{"formula": "monoclinic CoNi₂Ir", "sg": "Cm, monoclinic", "xc": "r²SCAN", "unit cell volume [Å³]": 93.84, "number of formula units Z": 2}
{"formula": "hexagonal W₈C₇", "sg": "P-6m2, hexagonal", "xc": "r²SCAN", "unit cell volume (Z = 1) [Å³]": 165.6}
{"formula": "tetragonal Mo₃Re", "sg": "P4/mmm, tetragonal", "xc": "rSCAN", "unit cell volume [Å³]": 61.64, "number of formula units Z": 1}
{"formula": "orthorhombic K₂CuNbS₄", "sg": "Fddd, orthorhombic", "xc": "r²SCAN", "unit cell volume [Å³]": 1700, "number of atoms in the cell": 64}